When CoNi4Pt3 in P4/mmm is calculated with r²SCAN, the energy above the hull (EAH) is 46 meV atom⁻¹, the energy of cohesion is 5.12 eV/atom, the D(E_F) is 1.10 per eV per atom, the bare Sommerfeld coefficient is 20.64 mJ/(mol K²), the ρ_calc is 14.56 g cm⁻³ and the spin-orbit-corrected formation energy per atom is -0.065 eV/atom. We ran r²SCAN on magnesium silver gold arsenide (Mg2AgAuAs2) in Pm and found that its energy above the hull (EAH) is 126 meV atom⁻¹, its energy of cohesion is 2.92 eV/atom, its D(E_F) is 0.05 per eV per atom, its bare Sommerfeld coefficient is 0.72 mJ/(mol K²), its ρ_calc is 6.93 g cm⁻³ and its spin-orbit-corrected formation energy per atom is -0.357 eV/atom. We ran r²SCAN on Ti2V3Cr intermetallic in R-3m and found that its energy above the hull (EAH) is 83 meV atom⁻¹, its energy of cohesion is 4.41 eV/atom, its D(E_F) is 1.52 per eV per atom, its bare Sommerfeld coefficient is 21.48 mJ/(mol K²) and its ρ_calc is 5.66 g cm⁻³. We ran r²SCAN on NiCu2Al3 intermetallic in Cmmm and found that its energy above the hull (EAH) is 57 meV atom⁻¹, its energy of cohesion is 4.23 eV/atom, its D(E_F) is 0.15 per eV per atom, its bare Sommerfeld coefficient is 2.16 mJ/(mol K²) and its ρ_calc is 5.89 g cm⁻³. We ran r²SCAN on Zr8FeRh3 intermetallic in C222 and found that its energy above the hull (EAH) is 37 meV atom⁻¹, its energy of cohesion is 5.97 eV/atom, its D(E_F) is 1.17 per eV per atom, its bare Sommerfeld coefficient is 33.1 mJ/(mol K²) and its ρ_calc is 7.69 g cm⁻³. When NdRh3B2 in P6/mmm is calculated with r²SCAN, the energy above the hull (EAH) is 13 meV atom⁻¹, the D(E_F) is 0.46 per eV per atom, the bare Sommerfeld coefficient is 6.54 mJ/(mol K²) and the ρ_calc is 9.78 g cm⁻³. When hafnium zirconium nickel arsenide (Hf2ZrNi4As4) in Pm is calculated with r²SCAN, the energy above the hull (EAH) is 21 meV atom⁻¹, the energy of cohesion is 5.22 eV/atom, the D(E_F) is 0.16 per eV per atom, the bare Sommerfeld coefficient is 4.1 mJ/(mol K²), the ρ_calc is 9.33 g cm⁻³ and the spin-orbit-corrected formation energy per atom is -0.806 eV/atom. We ran r²SCAN on titanium tantalum antimonide (Ti5TaSb2) in P-4m2 and found that its energy above the hull (EAH) is 41 meV atom⁻¹, its energy of cohesion is 4.95 eV/atom, its D(E_F) is 0.62 per eV per atom, its bare Sommerfeld coefficient is 11.60 mJ/(mol K²), its ρ_calc is 7.70 g cm⁻³ and its spin-orbit-corrected formation energy per atom is -0.387 eV/atom. We ran r2SCAN+U on YCr2O6 in P-31m and found that its energy above the hull (EAH) is 102 meV atom⁻¹, its D(E_F) is 0.28 per eV per atom, its bare Sommerfeld coefficient is 6.03 mJ/(mol K²) and its ρ_calc is 4.72 g cm⁻³. We ran r2SCAN+rVV10 on potassium nickel selenide (K2Ni2Se5) in C2/c and found that its energy above the hull (EAH) is 96 meV atom⁻¹, its energy of cohesion is 3.41 eV/atom, its D(E_F) is 0.41 per eV per atom, its bare Sommerfeld coefficient is 8.82 mJ/(mol K²) and its ρ_calc is 4.57 g cm⁻³. When La2FeRh3As4 in P-4m2 is calculated with r²SCAN, the energy above the hull (EAH) is 53 meV atom⁻¹, the energy of cohesion is 5.00 eV/atom, the D(E_F) is 0.42 per eV per atom, the bare Sommerfeld coefficient is 9.8 mJ/(mol K²) and the ρ_calc is 8.39 g cm⁻³. When Y5Pd2Bi in I4/mcm is calculated with r²SCAN, the energy above the hull (EAH) is 4 meV atom⁻¹, the energy of cohesion is 4.64 eV/atom, the D(E_F) is 0.71 per eV per atom, the bare Sommerfeld coefficient is 13.36 mJ/(mol K²), the ρ_calc is 6.84 g cm⁻³ and the spin-orbit-corrected formation energy per atom is -0.745 eV/atom.